formula	space group	method	volume of the unit cell (10 atoms) [Å³]
Ir4MgSb3Sr2	P-4m2	r2SCAN	214.3